DFT results

PBEsol predicts that Mn4HgS4Te in #8 (lattice fixed to that of Cd4HgS4Te) has a largest spin moment on one atom of 4.403 μB.

HSE06 gives Te-site Br (next to 1 V and 2 Zr) in a sheet of ZrVTe4 (1 of 24 replaced) a largest spin moment on one atom of 2.011 μB.

BLYP gives Bi2CrAlO6 in R3 a largest spin moment on one atom of 2.732 μB.

PBEsol+SOC predicts that Na3NpO4 in #69 (remark: doubtful: the moment doesn't fit the electron count, so bands are partly filled on this k-mesh) has a largest spin moment on one atom of 1.774 μB and a largest orbital moment on one atom, in size of 1.363 μB.

AM05 gives MnCr2Se4 in #2 a largest spin moment on one atom of 3.794 μB.

HSEsol predicts that LaCoNb2O7Br in P4/mmm (-0.75% biaxial strain in the (001) plane) has a largest spin moment on one atom of 2.689 μB.

PBEsol+SOC gives Cr2AlGaS6 in Cm a largest spin moment on one atom of 2.881 μB and a largest orbital moment on one atom, in size of 0.022 μB.

LDA predicts that MnBiO4 in #141 (up-up-down-down antiferromagnetic order) has a largest spin moment on one atom of 1.562 μB and an energy relative to the parallel start of 2.536 meV per Mn atom.